DFT results

Calculations on rutile NbO2 in P42/mnm with DFT-PBE yield a volume of the unit cell of 71.88 Å³, a number of atoms in the cell of 6 and a volume per atom of 11.98 Å³.
With MACE-MPA-0 (machine-learned potential), we obtain for hexagonal Sc₄AlC₂Sb in P6̄m2 a volume of the unit cell (Z = 1) of 143.0 Å³.
With vdW-DF2, we obtain for monoclinic Ag₂CO₃ (silver carbonate) in P2₁/m a volume of the unit cell (12 atoms) of 170.5 Å³.
Calculations on orthorhombic Cs₂SnSb in Pmc2₁ with r2SCAN+rVV10 yield a volume of the unit cell of 678.4 Å³ and a number of formula units Z of 4.
With PET-OMat-S+D3(BJ) (machine-learned potential), we obtain for monoclinic Li₂Ga₂S₃Se in C2 a volume of the unit cell (16 atoms) of 324.0 Å³.
Calculations on tetragonal ordered Zr₀.₅Ti₀.₅S₂ in P4̄m2 with PET-MAD-S 1.6 (machine-learned potential) yield a volume of the unit cell of 120.1 Å³ and a number of atoms in the cell of 6.
With DFT-PBE, we obtain for gaspéite (nickel carbonate) a volume of the unit cell (hexagonal axes) of 277.2 Å³ and a number of atoms in the cell of 30.
With DFT-PBEsol, we obtain for monoclinic InGaSb₂N₄ in Pm a volume of the unit cell of 130.9 Å³ and a number of formula units Z of 1.
With DFT-PBEsol, we obtain for tetragonal MnSn₂ (manganese distannide) in I4/mcm a volume of the unit cell of 224.7 Å³ and a number of formula units Z of 4.
With GFN1-xTB (tight binding), we obtain for orthorhombic SnSi₅Ge₆ in Pmm2 a volume of the unit cell of 285.4 Å³ and a number of formula units Z of 1.
With DFT-r2SCAN, we obtain for VRhGe in Pnma a volume of the unit cell of 175.1 Å³, a number of formula units Z of 4 and a volume per atom of 14.59 Å³.
With DFT-PBEsol, we obtain for rhombohedral Pt (platinum) in R3̄m a volume of the unit cell (hexagonal axes, 9 atoms) of 135.9 Å³.
Calculations on rhombohedral Cd₂Hg₂STe₃ in R3m with Stillinger-Weber (force field) yield a volume of the unit cell (hexagonal axes) of 753.4 Å³ and a number of formula units Z of 3.
With DFT-r2SCAN, we obtain for hexagonal Ce₅Si₃ in P6₃/mcm a volume of the unit cell (Z = 2) of 437.9 Å³.
Calculations on orthorhombic GaO (gallium monoxide) in Immm with DFT-HSE06 yield a volume of the unit cell (Z = 4) of 107.9 Å³.
With SevenNet-0 (machine-learned potential), we obtain for orthorhombic Pd₆CoAl₂ in Fmmm (remark: doubtful: it relaxed to a cell whose proportions differ from the given one's by over 8%) a volume of the unit cell (36 atoms) of 522.9 Å³.
Calculations on orthorhombic Pd₂InSb in Pmn2₁ with DFT-r2SCAN yield a volume of the unit cell (Z = 2) of 156.4 Å³.
With DFT (LDA), we obtain for rhombohedral PbSnSSe in R3m a volume of the unit cell (hexagonal axes, Z = 3) of 302.3 Å³.
With r2SCAN+rVV10, we obtain for tetragonal CsBaP in P4/nmm a volume of the unit cell (Z = 2) of 250.1 Å³.
Calculations on tetragonal MgPt₄Pd₄ in I4/mmm with MACE-MPA-0 (machine-learned potential) yield a volume of the unit cell (Z = 2) of 278.6 Å³.
With r2SCAN+D3(BJ), we obtain for monoclinic C₄H₉NO₄Se in Pc a volume of the unit cell of 367.4 Å³, a number of formula units Z of 2 and a volume per atom of 9.669 Å³.
With SevenNet-0+D3(BJ) (machine-learned potential), we obtain for orthorhombic LaBiSc₂O₆ in Imm2 a volume of the unit cell of 264.8 Å³ and a number of atoms in the cell of 20.
Calculations on rhombohedral CaHf(BO₃)₂ in R3̄ with DFT-r2SCAN yield a volume of the unit cell (hexagonal axes) of 336.6 Å³ and a number of atoms in the cell of 30.
Calculations on orthorhombic K₂ZnGeO₄ in Pca2₁ with DFT-r2SCAN yield a volume of the unit cell (64 atoms) of 969.6 Å³ and a volume per atom of 15.15 Å³.